r2SCAN shifted to the HSE06 gap gives Na₃AuO₂ [P4₂/mnm, No. 136] a refractive index at long wavelengths of 1.82, an electronic permittivity of 3.32, a refractive index at 589 nm of 1.89, a birefringence at long wavelengths of 0.096, a birefringence at 589 nm of 0.111 and a Abbe number of 15.
As measured, Cs2Th(NO3)6 (phase not stated) has a refractive index of 1.613 (at 589 nm, greatest principal value). r2SCAN shifted to the HSE06 gap gives Cs₂Th(NO₃)₆ [P2₁/c, No. 14] a refractive index at long wavelengths of 1.64, an electronic permittivity of 2.70, a refractive index at 589 nm of 1.66, a birefringence at long wavelengths of 0.046, a birefringence at 589 nm of 0.049 and a Abbe number of 42.
r2SCAN+rVV10 shifted to the HSE06 gap predicts that AgC₄NH₃I [P1̄, No. 2] has a refractive index at long wavelengths of 2.02, an electronic permittivity of 4.08, a refractive index at 589 nm of 2.11, a birefringence at long wavelengths of 0.275, a birefringence at 589 nm of 0.307 and a Abbe number of 13.
r2SCAN shifted to the HSE06 gap predicts that LiGdS2 [I41/amd] has a refractive index at long wavelengths of 2.36, an electronic permittivity of 5.58, a refractive index at 589 nm of 2.50, a birefringence at long wavelengths of 0.019, a birefringence at 589 nm of 0.028 and a Abbe number of 13.